Simulation summary

With r2SCAN, we obtain for tetragonal Ba₂SrRuS₆ (space group I4/m) (at 3 gigapascals) a magnetic moment per atom of 0.00 Bohr magnetons per atom.
Calculations on valence-band holes in monoclinic Te₃Se₄ (space group C2/m) with HSE06 + spin-orbit coupling yield a largest ratio of power factor to scattering time at 300 K of 0.0084 ×10¹⁰ W/(m K² s), a largest ratio of power factor to scattering time at 600 K of 0.084 ×10¹⁰ W/(m K² s) and a largest ratio of power factor to scattering time at 900 K of 0.51 ×10¹⁰ W/(m K² s).
With r²SCAN+rVV10 shifted to the HSE06 gap, we obtain for monoclinic K₂LaYTe₄ (space group P2/m) a long-wavelength refractive index of 2.47, an ε∞ of 6.08, an index of refraction n for 589 nm light of 2.76, a long-wavelength Δn of 0.163, a birefringence Δn at 589 nm of 0.290 and an E_onset (direct absorption, α = 1/μm) of 2.69 eV.
Calculations on valence-band holes in rhombohedral TlErS₂ (space group R3̄m) with HSE06 yield a largest ratio of power factor to scattering time at 300 K of 2.9 ×10¹⁰ W/(m K² s), a largest ratio of power factor to scattering time at 600 K of 8.0 ×10¹⁰ W/(m K² s) and a largest ratio of power factor to scattering time at 900 K of 14 ×10¹⁰ W/(m K² s).
Calculations on amorphous Si₁₄.₈Al₁₄.₄Sc₁₀.₈O₄₅N₁₅ with r2SCAN (remark: a learned potential made the glass) yield a formation energy E_f of -2.680 eV/atom.
Calculations on monoclinic Cs₂SrCd₂Te₄ (space group C2/m) (300 K) with r²SCAN+rVV10 yield a phonon frequency below which 50% of the heat is carried of 28 cm-1 and a phonon frequency below which 90% of the heat is carried of 56 cm-1.
Calculations on monoclinic LaBS₃ (space group P2₁/m) with r²SCAN shifted to the HSE06 gap yield a computed blueshift of the absorption onset from the bandgap of 0.67 eV, an E_onset (direct absorption, α = 10/μm) of 3.58 eV, an α at 589 nm (direct transitions only) of 0.00 per μm and an ideal solar cell efficiency η (thickness L = 0.5 μm, direct absorption) of 6.4 %.
With r²SCAN+rVV10, we obtain for orthorhombic Tl₂GeTe₃ (space group Pnma) an E above hull of 0.0 meV per atom, a cohesive energy of 2.96 eV/atom, a volumetric mass density of 7.39 g/cm³ and a formation enthalpy with spin-orbit coupling of -0.207 eV/atom. In the lab, Tl2GeTe3 (orthorhombic) shows a density of 7.61 g/cm³ (single crystal, calculated from lattice parameters, X-ray).
Calculations on monoclinic LiAgBa₂Br₆ (space group P2₁/c) with r²SCAN+rVV10 yield a density of states effective mass for electrons of 0.42 m_e, an effective density of states in the conduction band at 300 K of 6.8e+18 cm^-3, a spacing of the two lowest CBs of 0.73 eV, a hole effective mass of 3.6 m_e, a mdh* of 4.9 m_e and an effective density of states for holes at T = 300 K of 2.7e+20 cm^-3.
Calculations on Li₂CeN₂ (0001) [P3̄m1] deposited on B₆As (0001) [R3̄m] with r²SCAN+rVV10 with HSE06 band edges yield a valence band offset (Li₂CeN₂ relative to B₆As) of 1.78 eV and a conduction band offset (Li₂CeN₂ relative to B₆As) of 1.07 eV.
With the study of doping limits (r²SCAN+rVV10, against HSE06's band edges), we obtain for orthorhombic Na₂BaHgSb₂ (space group Pmc2₁) an n-type doping limit below the CBM of -0.41 eV.
Calculations on orthorhombic TlAgSe (space group Pnma) with r²SCAN + spin-orbit coupling (remark: The undoped crystal's own electrons and holes change the coefficient by 10 μV/K or more up to 10¹⁸ per cm³ at 600 K and up to 10¹⁹ at 900 K, and the second set's often at heavier doping and lower temperature too. Those values, of which some even have their sign reversed, hang on the gap, and on giving electrons and holes the same relaxation time. r2SCAN usually makes a gap too narrow. HSE06 gives these bands a gap of 0.99 eV) yield an intrinsic S at T = 600 K (DOS scattering model) of -565 uV/K and an intrinsic S at T = 900 K (DOS scattering model) of -389 uV/K.